Task: estimate the r2SCAN result for Ge6Li10O18Sr in P1.
Answer: computed minimum direct band gap 3.98 eV

Task: estimate the PBE0 result for F5RbTe in I4mm.
Answer: computed minimum direct band gap 7.67 eV, ρ 2.42 g/cm³ and E_compound − E_competing phases 41 meV per atom

Task: estimate the PBE0 result for rubidium hexafluorostannate in Fm-3m.
Answer: computed minimum direct band gap 8.79 eV, ρ 3.77 g/cm³ and E_compound − E_competing phases 22 meV per atom

Q: What does HSE06 give for IInTe in P63mc?
A: The computed minimum direct band gap is 1.80 eV.

Q: What does HSE06 give for BBe2F2LiO3 in R32?
A: The computed minimum direct band gap is 8.17 eV.

Q: What does HSE06 give for Cu2GaAlS4 in P-4m2?
A: The computed minimum direct band gap is 2.16 eV.

Q: What does r2SCAN+rVV10 give for delafossite copper(I) aluminate in R-3m?
A: The computed minimum direct band gap is 2.81 eV.

Task: estimate the HSE06 result for ClFHK in Ima2.
Answer: computed minimum direct band gap 6.54 eV